[r2SCAN+rVV10] Mn2Se3Te (Pm): elastic constant (C46) = -6.7 GPa
[r2SCAN] Au2PdSb2Sn2 (C2/m): elastic constant (C44) = 27.7 GPa, elastic constant (C55) = 33.6 GPa, elastic constant (C66) = 28.6 GPa, elastic constant (C15) = -11.0 GPa, elastic constant (C25) = -2.9 GPa, elastic constant (C35) = -2.7 GPa